1. CsP7 (space group Pbcm): r2SCAN+rVV10 shifted to the HSE06 gap theoretical onset energy in excess of the band gap Eg 0.80 eV, absorption threshold for vertical transitions at α = 10 μm⁻¹ 3.27 eV, α_direct at λ = 589 nm 0.011 per μm, maximum theoretical PV efficiency for a 0.5-micrometer-thick absorber (direct absorption only) 8.2 %
2. NiPuCl6 (space group C2/m): r2SCAN+U+rVV10 shifted to the HSE06 gap theoretical onset energy in excess of the band gap Eg 0.04 eV, absorption threshold for vertical transitions at α = 10 μm⁻¹ 3.30 eV, α_direct at λ = 589 nm 0.00 per μm, maximum theoretical PV efficiency for a 0.5-micrometer-thick absorber (direct absorption only) 9.4 %
3. CsBiSnTe3 (space group P2_1/m): r2SCAN+rVV10 shifted to the HSE06 gap theoretical onset energy in excess of the band gap Eg 0.10 eV, absorption threshold for vertical transitions at α = 10 μm⁻¹ 1.57 eV, α_direct at λ = 589 nm 13 per μm, maximum theoretical PV efficiency for a 0.5-micrometer-thick absorber (direct absorption only) 29.7 %
4. CsK2Au3Bi2 (space group R-3m): r2SCAN shifted to the HSE06 gap+SOC theoretical onset energy in excess of the band gap Eg 0.13 eV, absorption threshold for vertical transitions at α = 10 μm⁻¹ 1.62 eV, α_direct at λ = 589 nm 37 per μm, maximum theoretical PV efficiency for a 0.5-micrometer-thick absorber (direct absorption only) 26.7 %
5. CaPtO3 (space group Pnma): r2SCAN shifted to the HSE06 gap theoretical onset energy in excess of the band gap Eg 0.17 eV, absorption threshold for vertical transitions at α = 10 μm⁻¹ 2.79 eV, α_direct at λ = 589 nm 0.00 per μm, maximum theoretical PV efficiency for a 0.5-micrometer-thick absorber (direct absorption only) 14.2 %
6. InAlSe3 (space group P61): r2SCAN+rVV10 shifted to the HSE06 gap theoretical onset energy in excess of the band gap Eg 0.19 eV, absorption threshold for vertical transitions at α = 10 μm⁻¹ 3.23 eV, α_direct at λ = 589 nm 0.00 per μm, maximum theoretical PV efficiency for a 0.5-micrometer-thick absorber (direct absorption only) 6.8 %
7. Rb2CeY2S6 (space group C2/m): r2SCAN+rVV10 shifted to the HSE06 gap theoretical onset energy in excess of the band gap Eg 0.17 eV, absorption threshold for vertical transitions at α = 10 μm⁻¹ 2.89 eV, α_direct at λ = 589 nm 0.00 per μm, maximum theoretical PV efficiency for a 0.5-micrometer-thick absorber (direct absorption only) 8.1 %
8. Na2SrCeTe4 (space group P2/m): r2SCAN shifted to the HSE06 gap+SOC theoretical onset energy in excess of the band gap Eg 0.44 eV, absorption threshold for vertical transitions at α = 10 μm⁻¹ 1.79 eV, α_direct at λ = 589 nm 23 per μm, maximum theoretical PV efficiency for a 0.5-micrometer-thick absorber (direct absorption only) 20.3 %